With DFT-r2SCAN, we obtain for ordered Ta0.5Nb0.5Fe in P4/mmm a states at Fermi level with spin-orbit coupling of 0.72 per eV per atom and a cohesive energy with spin-orbit coupling of 5.77 eV/atom.